Calculated properties

Holes in Ti₃SnO₈ (P2) was studied in HSE06 + spin-orbit coupling, where its peak relaxation-time-normalized power factor at 300 K equals 16 ×10¹⁰ W/(m K² s), its peak relaxation-time-normalized power factor at 600 K equals 26 ×10¹⁰ W/(m K² s) and its peak relaxation-time-normalized power factor at 900 K equals 30 ×10¹⁰ W/(m K² s).

Electrons in the conduction band of ruthenium diselenide (RuSe₂) (Pa3̄) was studied in HSE06 + spin-orbit coupling, where its peak relaxation-time-normalized power factor at 300 K equals 2.4 ×10¹⁰ W/(m K² s), its peak relaxation-time-normalized power factor at 600 K equals 6.5 ×10¹⁰ W/(m K² s) and its peak relaxation-time-normalized power factor at 900 K equals 11 ×10¹⁰ W/(m K² s).

Electrons in K3Cu3As2 (R-3m) was studied in r2SCAN + spin-orbit coupling, where its peak relaxation-time-normalized power factor at 300 K equals 16 ×10¹⁰ W/(m K² s), its peak relaxation-time-normalized power factor at 600 K equals 44 ×10¹⁰ W/(m K² s) and its peak relaxation-time-normalized power factor at 900 K equals 73 ×10¹⁰ W/(m K² s).

Electrons in SrHgO2 (R-3m) was studied in HSE06 + spin-orbit coupling, where its peak relaxation-time-normalized power factor at 300 K equals 21 ×10¹⁰ W/(m K² s), its peak relaxation-time-normalized power factor at 600 K equals 53 ×10¹⁰ W/(m K² s) and its peak relaxation-time-normalized power factor at 900 K equals 78 ×10¹⁰ W/(m K² s).

Within r2SCAN + spin-orbit coupling, electrons in the conduction band of SrMg₅Bi₄ (P3̄m1) (remark: The undoped crystal's own electrons and holes change the coefficient by 10 μV/K or more up to 10¹⁹ per cm³ at 300 K, up to 10²⁰ at 600 K and up to 10²⁰ at 900 K, and the second set's often at heavier doping and lower temperature too. Those values hang on the gap, and on giving electrons and holes the same relaxation time. r2SCAN usually makes a gap too narrow. HSE06 gives these bands no gap) is found to have a peak relaxation-time-normalized power factor at 300 K of 15 ×10¹⁰ W/(m K² s), a peak relaxation-time-normalized power factor at 600 K of 30 ×10¹⁰ W/(m K² s) and a peak relaxation-time-normalized power factor at 900 K of 42 ×10¹⁰ W/(m K² s).

Electrons in Ba8In8O19 (Cm) was studied in r2SCAN + spin-orbit coupling, where its peak relaxation-time-normalized power factor at 300 K equals 3.1 ×10¹⁰ W/(m K² s), its peak relaxation-time-normalized power factor at 600 K equals 8.2 ×10¹⁰ W/(m K² s) and its peak relaxation-time-normalized power factor at 900 K equals 13 ×10¹⁰ W/(m K² s).

Within r2SCAN + spin-orbit coupling, holes in lanthanum fluorocarbonate (La(CO₃)F) (P6̄2m) is found to have a peak relaxation-time-normalized power factor at 300 K of 38 ×10¹⁰ W/(m K² s), a peak relaxation-time-normalized power factor at 600 K of 55 ×10¹⁰ W/(m K² s) and a peak relaxation-time-normalized power factor at 900 K of 61 ×10¹⁰ W/(m K² s).